{"formula": "zincblende beryllium sulphide", "xc": "HSE", "calculated band gap [eV]": 4.07, "experiment": "band gap 5.5 eV"}
{"formula": "La4Pd5Au2", "sg": "P2/m", "xc": "r²SCAN", "states at the Fermi level per eV per atom of its element (La 5d)": 0.56, "states at the Fermi level per eV per atom of its element (La 4f)": 0.053, "states at the Fermi level per eV per atom of its element (Pd 4d)": 0.10, "states at the Fermi level per eV per atom of its element (Au 5d)": 0.048}
{"formula": "MgMn2Au2Sn", "sg": "Imm2", "xc": "GGA-PBEsol", "remark": "not the ground state", "density of states within about 0.4 eV of the Fermi level [states/eV per atom]": 0.723, "spin polarisation near the Fermi level [%]": -39.00, "highest zone-centre vibration of the computed cell [cm⁻¹]": 283.9, "largest spin moment on one atom [μB]": 3.649}
{"formula": "CoNi2Ga3", "sg": "P4/mmm", "case": "at 2 gigapascals", "xc": "r²SCAN", "change in volume [%]": -1.064}
{"formula": "AgMg2AlSe4", "sg": "I-42m", "case": "holes", "xc": "HSE06 + SOC", "Seebeck coefficient at 600 K (doping 1e+18 per cm³) [μV/K]": 784, "Seebeck coefficient at 600 K (doping 1e+19 per cm³) [μV/K]": 586, "Seebeck coefficient at 600 K (doping 1e+20 per cm³) [μV/K]": 387, "Seebeck coefficient at 600 K (doping 1e+21 per cm³) [μV/K]": 189}
{"formula": "Fm-3m MgO(100)/P-421m BaTe3(001) junction", "xc": "r2SCAN+rVV10", "work of separation [J/m²]": 0.24, "shortest distance across [Å]": 3.03, "interface dipole [eV]": -0.56}
{"formula": "barium magnesium tetrafluoride (BaMgF4)", "sg": "Cmc21", "case": "(110) surface, terminated by F over Mg", "xc": "r²SCAN", "calculated gap at face [eV]": 7.14}
{"formula": "Ba2CdHfO5", "sg": "Pmma", "xc": "r²SCAN", "volume [Å³/atom]": 16.5}
{"formula": "CuAu6In3", "sg": "R-3", "xc": "r²SCAN", "field gradient Vzz (In) [×10²¹ V/m²]": -7.32, "field gradient's asymmetry (In)": 0.12, "quadrupole coupling size (In) [MHz]": 137, "highest NQR line (In) [MHz]": 22.8}
{"formula": "MnTiVSe4", "sg": "Cm", "case": "temp. 600 K", "xc": "r²SCAN", "frequency below which heat is carried in 100 nm grains (50%) [cm-1]": 59, "frequency below which heat is carried in 100 nm grains (90%) [cm-1]": 134}
{"formula": "TaReSi", "sg": "Pnma", "xc": "r²SCAN", "volume [Å³/atom]": 15.1}
{"formula": "CaIr2O6(010) surface", "sg": "Pnma", "case": "terminated by a half-occupied layer of CaO2 over O", "xc": "r²SCAN", "work function [eV]": 4.73}
{"formula": "PZT 25/75 (Pb4ZrTi3O12)", "sg": "I4mm", "case": "N-on-O substitution (N_O), Wyckoff position 8d at (0.25, 0, 0.82)", "xc": "r2SCAN with HSE06 band edges", "unpaired electrons (charge +1)": 2, "unpaired electrons (charge 0)": 1, "unpaired electrons (charge -1)": 0.00}
{"formula": "C6H4Br2S", "sg": "P21/c", "case": "at 0.5 gigapascals", "xc": "SG4", "hole mass (harmonic mean over directions) [m_e]": 2.299}
{"formula": "Ba6Bi2NF", "sg": "Fm-3m", "xc": "r2SCAN+rVV10", "reflectance (450 nm) [%]": 36, "reflectance (550 nm) [%]": 28, "reflectance (633 nm) [%]": 20, "reflectance (650 nm) [%]": 18}
{"formula": "RhPdP", "sg": "P4/nmm", "xc": "r²SCAN", "states at the Fermi level [per eV per atom]": 0.17}
{"formula": "Ca2NiPt4Ge3", "sg": "P-4m2", "xc": "r²SCAN", "colour CIELAB (L*)": 79, "colour CIELAB (a*)": 3, "colour CIELAB (b*)": 7, "colour CIELAB (C*)": 7}
{"formula": "monolayer ZrNCl on a Ru(10-10) electrode", "xc": "r2SCAN+rVV10", "unrelaxed work of separation [J/m²]": 0.597, "spacing [Å]": 2.589, "work function of the contact [eV]": 4.864, "change of vacuum level on adding the sheet [eV]": -0.182}
{"formula": "SrIn2Se4", "sg": "I422", "case": "using the CaIn2Se4 cell parameters", "xc": "GGA-PBEsol", "remark": "without LO-TO splitting", "highest zone-center phonon [cm-1]": 246}
{"formula": "Ti2Ni2AlBi", "sg": "I-42d", "case": "C-on-Bi substitution (C_Bi), Δμ at the growth limit of lowest defect ΔHf", "xc": "r2SCAN with HSE06 band edges", "remark": "further charges may be stable", "formation energy with Fermi level at valence band top (charge 0) [eV]": 5.78, "formation energy with Fermi level at valence band top (charge -1) [eV]": 6.00}
{"formula": "IrBrCl2", "sg": "C2/m", "xc": "r2SCAN+rVV10", "hole density of states mass [m_e]": 1.6, "effective density of valence states at 300 K [per cm³]": 5.1e+19, "distance to the next valence band [eV]": 0.26}
{"formula": "Be2TeS", "sg": "I-42d", "xc": "r²SCAN", "refractive indices for light polarised (across c)": 2.482, "refractive indices for light polarised (along c)": 2.489}
{"formula": "Na2Co2TeO6", "sg": "C2/m", "xc": "r2SCAN+U", "quadrupole coupling size (Co) [MHz]": 107, "highest NQR line (Co) [MHz]": 23.0, "field gradient Vzz (Te) [×10²¹ V/m²]": 3.78, "field gradient's asymmetry (Te)": 0.35}
{"formula": "RbTlGe2Br6", "sg": "C2/c", "xc": "r2SCAN+rVV10", "field gradient Vzz (Rb) [×10²¹ V/m²]": -2.78, "field gradient's asymmetry (Rb)": 0.50, "quadrupole coupling size (Rb) [MHz]": 8.97, "highest NQR line (Rb) [MHz]": 4.67, "field gradient Vzz (Tl) [×10²¹ V/m²]": 8.00, "field gradient's asymmetry (Tl)": 0.81}